| compound | symmetry | system | method | result |
|---|---|---|---|---|
| Ag5Zn3 | Cmmm | - | r2SCAN meta-GGA | ε_2^inter(0.5 eV) 67; ε_2^inter(0.75 eV) 34; ε_2^inter(1 eV) 13; ε_2^inter(1.25 eV) 5.4; ε_2^inter(1.5 eV) 3.3; ε_2^inter(2 eV) 5.0 |
| rhombohedral SrBi₂Te₄ | R3̄m | (0001) slab, top layer Te, then Bi, from the bulk band edges | HSE06 hybrid DFT | conduction band minimum below the vacuum level 4.4 eV |